DFT results

Formula  Space group  System  Functional  Result  measured
AgCoPO4  P-1  -  r2SCAN+U+rVV10  shear modulus 35 GPa; Young's modulus 93 GPa  -
ordered ZnTe0.75S0.25  Pmn2_1, No. 31  -  DFT (r2SCAN)  shear modulus 27 GPa; Young's modulus 70 GPa  -
CuAu3  Pm-3m, No. 221  -  DFT (r2SCAN)  shear modulus 29 GPa; Young's modulus 81 GPa  -
Na3LaY2Te6  C2/m, No. 12  -  r2SCAN+rVV10  shear modulus 20.4 GPa; Young's modulus 50.7 GPa; Poisson ratio 0.24; density 4.96 g/cm³; hydrostatic bulk modulus 32.2 GPa; universal anisotropy index 0.51  -
Cu2SiO3  Cmc21  -  DFT (r2SCAN)  shear modulus 16.1 GPa; Young's modulus 44.8 GPa; Poisson ratio 0.39; density 4.72 g/cm³; hydrostatic bulk modulus 53.3 GPa; universal anisotropy index 21  -
Bi8S9  R-3m, No. 166  -  r2SCAN+rVV10  shear modulus 18.3 GPa; Young's modulus 46.7 GPa; Poisson ratio 0.28; density 7.03 g/cm³; hydrostatic bulk modulus 29.1 GPa; universal anisotropy index 2.1  -
Ca8AuIn2  C2/m, No. 12  -  DFT (r2SCAN)  shear modulus 16.6 GPa; Young's modulus 41.6 GPa; Poisson ratio 0.25; density 3.49 g/cm³; hydrostatic bulk modulus 27.8 GPa; universal anisotropy index 0.64  -
Zr2V3Ni  R-3m  -  DFT (r2SCAN)  shear modulus 48.3 GPa; Young's modulus 129 GPa; Poisson ratio 0.34; density 6.85 g/cm³; hydrostatic bulk modulus 131 GPa; universal anisotropy index 0.19  -
FeCo3  Imma  -  DFT (r2SCAN)  shear modulus 111 GPa; Young's modulus 281 GPa; Poisson ratio 0.27; density 8.64 g/cm³; hydrostatic bulk modulus 203 GPa; universal anisotropy index 0.86  -
Mg3Zn3As4  Cm  -  DFT (r2SCAN)  shear modulus 29.9 GPa; Young's modulus 76.3 GPa; Poisson ratio 0.28; density 4.33 g/cm³; hydrostatic bulk modulus 56.6 GPa; universal anisotropy index 0.62  -
CeVO4  P2_1/m, No. 11  -  DFT (r2SCAN)  shear modulus 33 GPa; Young's modulus 84 GPa  -
Mg2Ti3N2  P6_3/mmc, No. 194  -  DFT (r2SCAN)  shear modulus 82 GPa; Young's modulus 198 GPa  -
KMnHP3O10  P-1, No. 2  -  r2SCAN+U  shear modulus 26.2 GPa; Young's modulus 57.1 GPa; Poisson ratio 0.09; density 2.73 g/cm³; hydrostatic bulk modulus 17.1 GPa; universal anisotropy index 3.2  -
LiBiSi2O6  C2/c, No. 15  -  DFT (r2SCAN)  shear modulus 49 GPa; Young's modulus 122 GPa  -
Mn2CoB4  Pmmm, No. 47  -  DFT (r2SCAN)  shear modulus 152 GPa; Young's modulus 370 GPa  -
SrRhSn4  Cmcm, No. 63  -  DFT (r2SCAN)  shear modulus 20.6 GPa; Young's modulus 55.9 GPa; Poisson ratio 0.36; density 7.37 g/cm³; hydrostatic bulk modulus 64.6 GPa; universal anisotropy index 1.1  -
Ta2Ni3CuGa2  Pn-3m, No. 224  -  DFT (r2SCAN)  shear modulus 47 GPa; Young's modulus 132 GPa  -
MoFe3Al6Si2  P4/mmm, No. 123  without spin polarization  DFT (r2SCAN)  shear modulus 124 GPa; Young's modulus 300 GPa  -
Al2IrO6  P-31m, No. 162  -  DFT (r2SCAN)  shear modulus 166 GPa; Young's modulus 409 GPa  -
Ni3O4  Fd-3m  -  r2SCAN+U  shear modulus 65.6 GPa; Young's modulus 177 GPa; Poisson ratio 0.35; density 5.84 g/cm³; hydrostatic bulk modulus 197 GPa; universal anisotropy index 0.52  -
Nb4RhIr3  Pmmm  -  DFT (r2SCAN)  shear modulus 102 GPa; Young's modulus 270 GPa; Poisson ratio 0.33; density 13.8 g/cm³; hydrostatic bulk modulus 264 GPa; universal anisotropy index 1.1  -
Li2CdSi  F-43m, No. 216  -  r2SCAN+rVV10  shear modulus 42 GPa; Young's modulus 99 GPa  -
Cs3Li2GaMo4O16  I-42d, No. 122  -  DFT (r2SCAN)  shear modulus 15.0 GPa; Young's modulus 37.0 GPa; Poisson ratio 0.23; density 4.11 g/cm³; hydrostatic bulk modulus 23.1 GPa; universal anisotropy index 0.18  -
Cu2ZnSiTe2S2  C2, No. 5  -  DFT (r2SCAN)  shear modulus 32.1 GPa; Young's modulus 83.3 GPa; Poisson ratio 0.30; density 5.12 g/cm³; hydrostatic bulk modulus 69.2 GPa; universal anisotropy index 0.80  -
La4NiCu3  Pm, No. 6  -  DFT (r2SCAN)  shear modulus 10.0 GPa; Young's modulus 28.2 GPa; Poisson ratio 0.41; density 6.92 g/cm³; hydrostatic bulk modulus 51.8 GPa; universal anisotropy index 1.3  -
TlInP2Se6  P-1, No. 2  -  r2SCAN+rVV10  shear modulus 12.7 GPa; Young's modulus 32.0 GPa; Poisson ratio 0.26; density 5.33 g/cm³; hydrostatic bulk modulus 20.4 GPa; universal anisotropy index 1.8  -
HfP2O7  Pa-3  -  DFT (r2SCAN)  shear modulus 54.4 GPa; Young's modulus 145 GPa; Poisson ratio 0.33; density 3.91 g/cm³; hydrostatic bulk modulus 141 GPa; universal anisotropy index 0.58  density = 4.278 g/cm³ (X-ray)
SrLa5Mg6  Immm, No. 71  -  DFT (r2SCAN)  shear modulus 19.0 GPa; Young's modulus 47.3 GPa; Poisson ratio 0.24; density 3.97 g/cm³; hydrostatic bulk modulus 30.7 GPa; universal anisotropy index 2.9  -
Fe2AsS3  Pm  -  DFT (r2SCAN)  shear modulus 116 GPa; Young's modulus 273 GPa; Poisson ratio 0.18; density 5.51 g/cm³; hydrostatic bulk modulus 139 GPa; universal anisotropy index 0.37  -
LaPtSi3  I4mm, No. 107  -  DFT (r2SCAN)  shear modulus 64.6 GPa; Young's modulus 165 GPa; Poisson ratio 0.28; density 7.56 g/cm³; hydrostatic bulk modulus 124 GPa; universal anisotropy index 0.09  -
Ba4In3  R-3, No. 148  -  DFT (r2SCAN)  shear modulus 9.1 GPa; Young's modulus 24.0 GPa; Poisson ratio 0.32; density 5.24 g/cm³; hydrostatic bulk modulus 21.9 GPa; universal anisotropy index 1.8  -
AgAlP2Se6  C2, No. 5  -  r2SCAN+D4  shear modulus 16 GPa; Young's modulus 41 GPa  -